Simulation summary

According to r2SCAN+rVV10, the rubidium mercury selenide Rb<sub>6</sub>HgSe<sub>4</sub> (space group P6<sub>3</sub>mc) has a total spin moment per formula unit of 0.00 μB.

According to AM05, V2Co3Al (space group P4/mmm) (remark: another spin order may be lower) has a total spin moment per formula unit of 3.77 μB.

According to r2SCAN+rVV10, the thallium scandium hafnium sulfide TlScHfS<sub>4</sub> (space group Cmc2<sub>1</sub>) has a total spin moment per formula unit of 0.00 μB.

According to PBE, La<sub>2</sub>SbO<sub>2</sub> (space group Cmce) has a total spin moment per formula unit of 0.00 μB.

At the r2SCAN+U level, WMo2O6 (space group P42/mnm) shows a total spin moment per formula unit of 0.00 μB.

According to r2SCAN+rVV10, the Cs-Na-Ta-Bi compound CsNaTa<sub>26</sub>Bi<sub>4</sub> (space group P4mm) has a total spin moment per formula unit of 0.00 μB.

According to r²SCAN, the Rh-Pt compound Rh<sub>3</sub>Pt (space group Pm-3m) has a total spin moment per formula unit of 0.00 μB.

According to rev-vdW-DF2, the cadmium gallium selenide CdGa<sub>2</sub>Se<sub>2</sub> (space group R-3m) has a total spin moment per formula unit of 0.00 μB.

According to r²SCAN, Zn4B6O12Te (space group I-43m) has a total spin moment per formula unit of 0.00 μB.

At the mTASK level, CdCl2-type CoCl<sub>2</sub> (space group R-3m) (remark: other calculations of this phase find no net moment) shows a total spin moment per formula unit of 3.00 μB.

At the LDA level, the Fe-Ag-Ni compound FeAgNi (space group I4mm) (remark: another spin order may be lower) shows a total spin moment per formula unit of 3.24 μB.

At the PBE level, the rhenium oxide ReO<sub>3</sub> (space group P4<sub>2</sub>/mnm) shows a total spin moment per formula unit of 0.00 μB.

At the r²SCAN level, the Co-Pd-Ga compound Co<sub>2</sub>PdGa<sub>2</sub> (space group Immm) shows a total spin moment per formula unit of 3.22 μB.

According to r2SCAN+rVV10, the mercury cadmium sulfide Hg<sub>2</sub>CdS<sub>3</sub> (space group Cc) has a total spin moment per formula unit of 0.00 μB.

At the HSE06 level, In<sub>2</sub>MgGeP<sub>4</sub> (space group I-4) shows a total spin moment per formula unit of 0.00 μB.

According to r2SCAN+rVV10, the potassium sodium chloride KNa<sub>4</sub>Cl<sub>5</sub> (space group I4/mmm) has a total spin moment per formula unit of 0.00 μB.

At the HSE06 level, the thallium titanium oxide Tl<sub>2</sub>TiO<sub>3</sub> (space group Pnma) shows a total spin moment per formula unit of 0.00 μB.

According to r²SCAN, the palladium gold gallium oxide Pd<sub>2</sub>AuGaO<sub>5</sub> (space group Amm2) has a total spin moment per formula unit of 0.00 μB.

At the PBEsol level, WRuCo6 (space group P-6m2) (remark: another spin order may be lower) shows a total spin moment per formula unit of 3.30 μB.

According to r²SCAN, the Hf-Cd compound HfCd (space group P4mm) has a total spin moment per formula unit of 0.00 μB.

According to r2SCAN0, Ca<sub>2</sub>Sr<sub>2</sub>Ba<sub>2</sub>RbH<sub>5</sub>S<sub>4</sub> (space group Ccce) has a total spin moment per formula unit of 0.00 μB.

According to r²SCAN, Y2TiFe6Os3B6 (space group R-3m) has a total spin moment per formula unit of 0.00 μB.

According to r²SCAN, the nickel vanadium oxide NiV<sub>2</sub>O<sub>6</sub> (space group C2/c) has a total spin moment per formula unit of 2.00 μB.

At the r2SCAN+rVV10 level, the rubidium plutonium chloride Rb<sub>2</sub>PuCl<sub>5</sub> (space group Pnma) (remark: the magnetic order is undecided) shows a total spin moment per formula unit of 5.00 μB.

At the r²SCAN level, Zr<sub>2</sub>GeN<sub>4</sub> (space group Fd-3m) shows a total spin moment per formula unit of 0.00 μB.

At the PBE+U level, SeVO4F (space group C2/c) (remark: another spin order may be lower) shows a total spin moment per formula unit of 2.00 μB.

At the r2SCAN+rVV10 level, TbZrSb (space group I4/mmm) (remark: 4f moments left out) shows a total spin moment per formula unit of 0.00 μB.

At the r2SCAN+rVV10 level, huntite-type YSc<sub>3</sub>B<sub>4</sub>O<sub>12</sub> shows a total spin moment per formula unit of 0.00 μB.

At the HSE06 level, AlKSiS<sub>4</sub> (space group I-4) shows a total spin moment per formula unit of 0.00 μB.

According to BEEF-vdW, Li2SrSiO4 (space group P3121) has a total spin moment per formula unit of 0.00 μB.

At the LDA level, the Ta-Mn-Ga compound TaMn<sub>2</sub>Ga (space group P4/mmm) shows a total spin moment per formula unit of 2.24 μB.

According to r2SCAN+U, the nickel scandium oxide NiScO<sub>3</sub> (space group Cmcm) has a total spin moment per formula unit of 0.00 μB.